{"compound": "Pd3ZnO6", "space_group": "Cmmm", "method": "HISS", "theoretical bandgap [eV]": 1.6}
{"compound": "NaAlHfPbO₆", "space_group": "No. 146", "method": "GW (G₀W₀@HSE06)", "theoretical bandgap [eV]": 4.0}
{"compound": "Ti3MoSi2", "space_group": "Fmm2", "method": "r2SCAN", "theoretical bandgap [eV]": 0.0}
{"compound": "PbEu(OH)₂Br₂", "space_group": "No. 8", "method": "HSE06", "theoretical bandgap [eV]": 1.7}
{"compound": "ScRuZn₂", "space_group": "No. 139", "system": "in the unit cell of YRuZn₂", "method": "r2SCAN", "theoretical bandgap [eV]": 0.0}
{"compound": "WMo₂Se₂S₄", "space_group": "No. 156", "method": "HSE06", "theoretical bandgap [eV]": 1.0}
{"compound": "SrCu₃InSe₄", "space_group": "No. 40", "system": "in the unit cell of SrCu₃InS₄", "method": "HSE06", "theoretical bandgap [eV]": 1.9}
{"compound": "Mg₂PbZnTe₄", "space_group": "No. 6", "method": "TPSSh", "theoretical bandgap [eV]": 1.2}
{"compound": "WAlB4", "space_group": "P6/mmm", "method": "HSE06", "theoretical bandgap [eV]": 0.0}
{"compound": "PbIr₂S₄", "space_group": "No. 227", "method": "r2SCAN", "theoretical bandgap [eV]": 0.2}
{"compound": "Ca₆Pb₂NCl", "space_group": "No. 225", "method": "HSE06", "theoretical bandgap [eV]": 0.5}
{"compound": "SbAlNP", "space_group": "No. 17", "system": "in the unit cell of GaAlNP", "method": "HSE06", "theoretical bandgap [eV]": 0.0}
{"compound": "Ti₈O₁₃", "space_group": "No. 12", "method": "r2SCAN", "theoretical bandgap [eV]": 0.0}
{"compound": "WZr3S4Se2Te2", "space_group": "P3m1", "method": "rev-vdW-DF2", "theoretical bandgap [eV]": 0.0}
{"compound": "Be₂PN₃", "space_group": "No. 36", "method": "GW (G₀W₀@r2SCAN)", "theoretical bandgap [eV]": 7.2}
{"compound": "Ba₆MgAg", "space_group": "No. 139", "method": "HSE06", "theoretical bandgap [eV]": 0.0}